Calculated properties

1. Zr₈C₃N₂ (#12): r²SCAN energy above hull 27 meV/atom, cohesive energy 7.14 eV/atom, states at Fermi level 0.36 per eV per atom, unenhanced Sommerfeld coefficient 11.0 mJ/(mol K²), density 6.47 g/cm³
2. Ga₂Pd₂ScCa (#164): r²SCAN energy above hull 14 meV/atom, cohesive energy 4.15 eV/atom, states at Fermi level 0.60 per eV per atom, unenhanced Sommerfeld coefficient 8.46 mJ/(mol K²), density 6.21 g/cm³
3. PdLa₂Ca (#63): r²SCAN energy above hull 55 meV/atom, cohesive energy 3.90 eV/atom, states at Fermi level 0.89 per eV per atom, unenhanced Sommerfeld coefficient 8.40 mJ/(mol K²), density 5.42 g/cm³
4. Pt₂Rh (#164): r²SCAN energy above hull 17 meV/atom, cohesive energy 5.61 eV/atom, states at Fermi level 1.17 per eV per atom, unenhanced Sommerfeld coefficient 8.25 mJ/(mol K²), density 18.31 g/cm³, formation energy with spin-orbit coupling -0.012 eV/atom
5. RuMnYSi₂ (#119): r²SCAN energy above hull 0.0 meV/atom, cohesive energy 5.44 eV/atom, states at Fermi level 0.26 per eV per atom, unenhanced Sommerfeld coefficient 3.05 mJ/(mol K²), density 6.14 g/cm³
6. V₃MgCs₂F₁₂ (#12): r2SCAN+U energy above hull 3 meV/atom, states at Fermi level 0.27 per eV per atom, unenhanced Sommerfeld coefficient 11.3 mJ/(mol K²), density 3.93 g/cm³
7. BaCaAu2Sn2 (P-3m1): r²SCAN energy above hull 8 meV/atom, cohesive energy 3.71 eV/atom, states at Fermi level 0.33 per eV per atom, unenhanced Sommerfeld coefficient 4.62 mJ/(mol K²), density 8.24 g/cm³, formation energy with spin-orbit coupling -0.810 eV/atom
8. Ni₂BaP₃ (#63): r²SCAN energy above hull 0.0 meV/atom, cohesive energy 4.41 eV/atom, states at Fermi level 0.30 per eV per atom, unenhanced Sommerfeld coefficient 4.26 mJ/(mol K²), density 4.96 g/cm³
9. Ba5SrAg3 (C2/m): r²SCAN energy above hull 89 meV/atom, cohesive energy 2.39 eV/atom, states at Fermi level 0.97 per eV per atom, unenhanced Sommerfeld coefficient 20.52 mJ/(mol K²), density 4.36 g/cm³
10. ZnPt₉Mo₂ (#123): r²SCAN energy above hull 58 meV/atom, cohesive energy 5.61 eV/atom, states at Fermi level 0.73 per eV per atom, unenhanced Sommerfeld coefficient 20.6 mJ/(mol K²), density 18.37 g/cm³, formation energy with spin-orbit coupling -0.273 eV/atom
11. AlPt₄Sc₂La (#166): r²SCAN energy above hull 53 meV/atom, cohesive energy 6.01 eV/atom, states at Fermi level 0.75 per eV per atom, unenhanced Sommerfeld coefficient 14.08 mJ/(mol K²), density 11.13 g/cm³, formation energy with spin-orbit coupling -1.203 eV/atom
12. GaMgCa₃ (#63): r²SCAN energy above hull 70 meV/atom, cohesive energy 2.39 eV/atom, states at Fermi level 0.62 per eV per atom, unenhanced Sommerfeld coefficient 7.30 mJ/(mol K²), density 2.37 g/cm³